Simulation summary

When HfNb2Sb (Cmcm, orthorhombic) is calculated with DFT-r2SCAN, the unit-cell volume is 320.9 Å³ and the number of formula units Z is 4.
When ErBiSe3 (P2_1/m, monoclinic) is calculated with r²SCAN+rVV10, the unit cell volume (Z = 2) is 293.2 Å³ and the volume per atom is 29.32 Å³.
We ran DFT-r2SCAN on ScTi2Ru3 (P4/mmm) and found that its conventional cell volume is 90.15 Å³, its number of formula units Z is 1 and its volume per atom is 15.03 Å³.
When ScPO4 (P6_422, hexagonal) is calculated with DFT-r2SCAN, the unit cell volume is 320.6 Å³, the number of atoms in the cell is 18 and the volume per atom is 17.81 Å³.
When KNaFe2O4 (P2_1, monoclinic) is calculated with DFT-PBE, the volume of the conventional unit cell (16 atoms) is 240.0 Å³.
When RuRh8 (I4/mmm, tetragonal) is calculated with DFT-r2SCAN, the unit cell volume is 247.4 Å³ and the number of formula units Z is 2.
We ran PET-OMat-S (machine-learned potential) on KZnCO3F (P-6m2, hexagonal) and found that its volume of the conventional unit cell is 91.71 Å³, its number of formula units Z is 1 and its volume per atom is 13.10 Å³.
We ran DFT (LDA) on cubic perovskite CsMgCl3 (Pm-3m) and found that its unit cell volume (5 atoms) is 121.0 Å³.
When LiPr2OsO6 (P2_1/c, monoclinic) is calculated with DFT-r2SCAN, the cell volume V is 246.4 Å³ and the number of atoms in the cell is 20.
When Cu2AlGaO4 (R-3m, rhombohedral) is calculated with MACE-MPA-0+D3(BJ) (machine-learned potential), the volume of the unit cell (hexagonal axes, 24 atoms) is 254.1 Å³.
When Y2RhAs2 (P63/mmc) is calculated with DFT-r2SCAN, the unit cell volume (Z = 2) is 219.5 Å³.
When Ge2InSbTe5 (Cm, monoclinic) is calculated with DFT-r2SCAN, the conventional cell volume (Z = 2) is 573.6 Å³.
We ran DFT (LDA) on KNO3 (R32, rhombohedral) and found that its cell volume V (hexagonal axes) is 234.7 Å³ and its number of atoms in the cell is 15.
When W3Hg (Pm-3n, cubic) is calculated with SevenNet-0 (machine-learned potential), the unit cell volume (8 atoms) is 134.3 Å³.
We ran r²SCAN+rVV10 on In2Sn2O5 (P2_1/c, monoclinic) and found that its cell volume V is 1087 Å³ and its number of formula units Z is 8.
When HfGeSi2O8 (Cmm2, orthorhombic) is calculated with DFT-PBEsol, the unit cell volume (24 atoms) is 224.4 Å³.
We ran DFT-r2SCAN on BaPr2PdO5 (P4/mbm, tetragonal) and found that its cell volume is 275.6 Å³ and its number of formula units Z is 2.
When SiO2 (Ima2, orthorhombic) is calculated with MACE-MPA-0 (machine-learned potential), the unit cell volume is 446.0 Å³ and the number of formula units Z is 8.
We ran DFT-r2SCAN on Li2SnF6 (P-31m, trigonal) and found that its unit cell volume is 94.92 Å³ and its number of atoms in the cell is 9.
We ran r²SCAN+U on LaMnRhO4 (P2_1/c, monoclinic) and found that its volume of the conventional unit cell (28 atoms) is 347.2 Å³ and its volume per atom is 12.40 Å³.
We ran HSE12s on TaTi7N4 (P3m1) and found that its cell volume V is 146.4 Å³ and its number of formula units Z is 1.
When Hf3ZrAl12 (Amm2, orthorhombic) is calculated with MACE-MPA-0 (machine-learned potential), the unit-cell volume (32 atoms) is 543.1 Å³ and the volume per atom is 16.97 Å³.
When In2MnTeO8 (Cmmm, orthorhombic) is calculated with r²SCAN+rVV10, the cell volume (24 atoms) is 278.4 Å³ and the volume per atom is 11.60 Å³.
We ran DFT-r2SCAN on Sc5InSb2Te4 (P1, triclinic) and found that its conventional cell volume (12 atoms) is 323.6 Å³.